{"compound": "ZnCa3Ba", "space_group": "P2_1/m, No. 11", "method": "r²SCAN", "density of states at the Fermi energy [per eV per atom]": 0.92}
{"compound": "Ni7Co2", "space_group": "P-31m, No. 162", "method": "r²SCAN", "plasma energy [eV]": 6.32, "Fermi velocity vF (rms) [×10⁵ m/s]": 4.09, "resistivity–mean free path product (ρλ) [×10⁻¹⁶ Ω m²]": 7.53, "minimum plasma frequency [eV]": 6.00, "maximum Drude plasma frequency [eV]": 6.48, "ρλ product along the best axis [×10⁻¹⁶ Ω m²]": 6.75}
{"compound": "MnCdSi", "space_group": "P4/nmm, No. 129", "method": "GGA-PBEsol", "remark": "not the ground state", "ΔEf [eV atom⁻¹]": -0.04}
{"compound": "Cs2Zr9C6Bi2Te2", "space_group": "R-3, No. 148", "method": "r²SCAN", "atomic volume [A^3/atom]": 22.4}
{"compound": "Al11RuLa", "space_group": "C2/m, No. 12", "method": "r²SCAN", "spectral extent of optical hyperbolicity [eV]": 0.00, "avg. Im ε_inter for λ from 800 to 2500 nm": 70}
{"compound": "Ga2In3Ba3", "space_group": "P6_3/mmc, No. 194", "method": "r²SCAN", "atomic volume [A^3/atom]": 31.6}
{"compound": "Cmcm ZrGe2(001) deposited on Fm-3m Au(111), fit 2", "method": "r²SCAN+rVV10", "W_sep [J/m²]": 2.15, "shortest interatomic distance across the interface [Å]": 2.49, "work function of the film minus that of the substrate [eV]": -0.982}
{"compound": "In2Mg2Se5", "space_group": "P-3m1, No. 164", "method": "TASK", "direction-averaged hole mass mh (harmonic mean) [mₑ]": 0.814}
{"compound": "Hf4AgIn3", "space_group": "I4/mmm", "method": "PET-OMat-S (machine-learned potential)", "ΔEf [eV atom⁻¹]": -0.11}
{"compound": "Mg2BrI3", "space_group": "Pm, No. 6", "method": "HSE06+BSE", "refractive index at λ = 589 nm from the Bethe–Salpeter equation": 2.209}
{"compound": "Au3Y3Sb4", "space_group": "I-43d, No. 220", "system": "V_Sb", "method": "r²SCAN with HSE06 band edges", "remark": "further charges may be stable", "charge-state transition level (0/+) referenced to the VBM [eV]": 0.63, "charge-state transition level (0/+) under the CBM [eV]": 0.34, "charge-state transition level (-/0) referenced to the VBM [eV]": 0.75, "charge-state transition level (-/0) under the CBM [eV]": 0.22, "charge-state transition level (2-/-) referenced to the VBM [eV]": 0.93, "charge-state transition level (2-/-) under the CBM [eV]": 0.04}
{"compound": "Sr2ZnPBi", "space_group": "P2_1/m, No. 11", "system": "(010) slab, 4.5 Å thick", "method": "HSE", "surface electron affinity χ [eV]": 2.72}
{"compound": "Os2Gd3O10", "space_group": "P-1, No. 2", "method": "r²SCAN", "minimum Os–O interatomic distance [Å]": 1.87, "minimum Gd–O interatomic distance [Å]": 2.29}
{"compound": "non-crystalline Te64Ge14Sb14As8", "method": "r²SCAN with HSE06's shift", "remark": "a learned potential made the glass; this method failed a lab check: Tauc gap, between like materials", "calculated Tauc-plot optical bandgap [eV]": 0.691}
{"compound": "Ti4Ni2Zn5", "space_group": "P2/m", "method": "r²SCAN", "ΔEf [eV atom⁻¹]": -0.25}
{"compound": "Ga4Pd6Y", "space_group": "P-6m2, No. 187", "method": "r²SCAN", "4p-projected electron count per Ga site in the occupied bands": 2.1, "occupied Ga 4p band center relative to the Fermi level [eV]": -3.53}
{"compound": "TiGaBa2Te5", "space_group": "Cmc2_1, No. 36", "method": "r²SCAN+rVV10", "modulus of elasticity in shear [GPa]": 18.2, "E-modulus [GPa]": 46.2, "Poisson's ratio ν": 0.27, "density [g/cc]": 5.67, "bulk modulus −V(∂P/∂V) [GPa]": 32.7, "universal anisotropy index (5G_V/GR + KV/KR − 6)": 1.0}
{"compound": "Al2BiSbO8", "space_group": "Cmmm, No. 65", "system": "300 K", "method": "r²SCAN", "50% thermal conductivity accumulation frequency at 100 nm grain size [1/cm]": 132, "90% thermal conductivity accumulation frequency at 100 nm grain size [1/cm]": 316}
{"compound": "Au2SrO4", "space_group": "I4_1/a, No. 88", "system": "V_Sr", "method": "r²SCAN with HSE06 band edges", "remark": "further charges may be stable", "number of unpaired electrons (q = -1)": 1, "number of unpaired electrons (q = -2)": 0.00}
{"compound": "In2Cu3Ni", "space_group": "P-3m1, No. 164", "method": "GGA-PBEsol", "DOS near EF (about ±0.2 eV) [states/eV per atom]": 0.309, "GH [GPa]": 31.33, "Young's modulus (Voigt–Reuss–Hill average) [GPa]": 87.14, "elastic constant C11 [GPa]": 213.0, "elastic constant C12 [GPa]": 116.4, "elastic constant C13 [GPa]": 80.54}
{"compound": "Al2CaB28", "space_group": "P1, No. 1", "method": "r²SCAN shifted to the HSE06 gap", "n(0)": 2.96, "ion-clamped dielectric constant": 8.77, "index of refraction at 589 nm": 3.19, "birefringence Δn at long wavelengths": 0.045, "optical anisotropy Δn (589 nm)": 0.124, "direct absorption onset at α = 1 μm⁻¹ [eV]": 1.88}
{"compound": "MgCaSe2", "space_group": "Cmcm, No. 63", "method": "HSE", "calculated band gap [eV]": 3.11}
{"compound": "GaZnNiMn", "space_group": "F-43m, No. 216", "method": "r²SCAN", "Bader volume averaged over Mn sites [Å^3]": 11.7, "Bader volume averaged over Ni sites [Å^3]": 13.3, "Bader volume averaged over Zn sites [Å^3]": 12.6, "Bader volume averaged over Ga sites [Å^3]": 14.2}
{"compound": "magnesium chloride diammoniate", "space_group": "C2/m, No. 12", "system": "self-trapped electron", "method": "r²SCAN+rVV10", "remark": "The perfect crystal gains by a distortion that a defect or a carrier set off in another calculation, so it is probably unstable at 0 K, and these numbers are for the undistorted form; no self-trapped carrier was found", "EST [eV]": 0.00}